{"compound": "Ge3 Si1", "space_group": "P-4m2", "method": "GFN1-xTB (tight binding)", "cell volume V (4 atoms) [Å³]": 94.88, "volume per atom [Å³]": 23.72}
{"compound": "gamma-Sn3N4", "method": "GGA-PBE", "cell volume V [Å³]": 762.6, "number of atoms in the cell": 56, "volume per atom [Å³]": 13.62}
{"compound": "chalcopyrite AgGaS2", "space_group": "I-42d", "method": "PBE+D3", "cell volume V (Z = 4) [Å³]": 340.3}
{"compound": "Ag2 F4 Pd1", "space_group": "I4/mmm", "method": "r²SCAN", "cell volume V (Z = 2) [Å³]": 209.9}
{"compound": "Be1 Cd3 Te4", "space_group": "I-42m", "method": "HSE", "cell volume V (Z = 2) [Å³]": 504.8, "volume per atom [Å³]": 31.55}
{"compound": "Pb3ZrTi2O9", "space_group": "Pmm2", "method": "PET-MAD-S 1.6 (machine-learned potential)", "cell volume V (15 atoms) [Å³]": 202.8}
{"compound": "B1 H4 Li1", "space_group": "P4_2/nmc", "method": "r2SCAN+rVV10", "cell volume V [Å³]": 89.52, "number of atoms in the cell": 12}
{"compound": "Pt1 Te1", "space_group": "P4_2/mmc", "method": "r²SCAN", "cell volume V (4 atoms) [Å³]": 106.3}
{"compound": "Lu1 Nb1 O4", "space_group": "C2/m", "method": "PET-MAD-S 1.6 (machine-learned potential)", "cell volume V [Å³]": 354.0, "number of formula units Z": 4}
{"compound": "B1 Ni2 Rh4 Ti2", "space_group": "I4/mmm", "method": "PET-OMat-S (machine-learned potential)", "cell volume V [Å³]": 231.6, "number of formula units Z": 2}
{"compound": "B6 Ga1 O18 Sc1 Sr6", "space_group": "R-3", "method": "HSE", "cell volume V (hexagonal axes, Z = 3) [Å³]": 1147}
{"compound": "Mn1 O3 Zr1", "space_group": "R-3", "method": "r²SCAN", "cell volume V (hexagonal axes) [Å³]": 367.4, "number of formula units Z": 6}
{"compound": "Sc3AlIn2N6", "space_group": "C2/m", "method": "DFT-LDA", "cell volume V (24 atoms) [Å³]": 263.2, "volume per atom [Å³]": 10.97}
{"compound": "Nb5Mo", "space_group": "Cmmm", "method": "HSE", "cell volume V [Å³]": 208.5, "number of formula units Z": 2}
{"compound": "PbGe", "space_group": "F-43m", "method": "r²SCAN", "cell volume V [Å³]": 255.2, "number of formula units Z": 4, "volume per atom [Å³]": 31.90}
{"compound": "Fe1 Ge2 Lu1", "space_group": "Cmcm", "method": "GGA-PBEsol", "cell volume V (Z = 4) [Å³]": 270.6}